compound & space group & method & result \\
\hline
BiPbAu & Fddd & DFT-PBEsol & unit cell volume 1224 Å³; number of atoms in the cell 48; volume per atom 25.50 Å³ \\
TaN & Pm-3m & mBEEF & unit cell volume 74.26 Å³; number of atoms in the cell 6; volume per atom 12.38 Å³ \\
Rh2HoGe2 & I4/mmm & DFT (r2SCAN) & unit cell volume 172.2 Å³; number of formula units Z 2; volume per atom 17.22 Å³ \\
C4H9PO4S & Pc & HSE06+D3 & unit cell volume 415.5 Å³; number of atoms in the cell 38 \\